According to r²SCAN+D3(BJ), CCl3F3Sn (C2/m) has a unit cell volume (Z = 4) of 753.8 Å³. According to PET-OMat-S (machine-learned potential), W5Ta (Cmmm) has a unit cell volume of 197.4 Å³ and a number of formula units Z of 2. According to HSE06, NiPd3Au2Sn8 (Pm) has a unit cell volume (14 atoms) of 298.7 Å³. According to r²SCAN+rVV10, hexagonal close-packed Kr has a unit cell volume (2 atoms) of 86.74 Å³. According to r2SCAN, hexagonal La2O3 (P-3m1) has a unit cell volume (Z = 1) of 82.16 Å³. According to r2SCAN, CrB (Cmcm) has a unit cell volume (8 atoms) of 66.16 Å³. At the PBEsol level, GdGa2AlO6 (Cm) shows a unit cell volume (20 atoms) of 237.4 Å³. According to r2SCAN, KLiCdS2 (P3m1) has a unit cell volume of 116.4 Å³ and a number of atoms in the cell of 5. According to r²SCAN+D3(BJ), In6AlGaSe6S2 (P1) has a unit cell volume of 440.4 Å³ and a number of formula units Z of 1. According to r²SCAN+rVV10, Tl2Hg3Se3S (C2) has a unit cell volume of 976.7 Å³, a number of atoms in the cell of 36 and a volume per atom of 27.13 Å³. At the r2SCAN level, TiTaNbAl5 (P4/mmm) shows a unit cell volume (8 atoms) of 129.0 Å³ and a volume per atom of 16.13 Å³. According to r²SCAN+rVV10, Ge23Si4 (Fd-3m) has a unit cell volume of 4784 Å³ and a number of formula units Z of 8.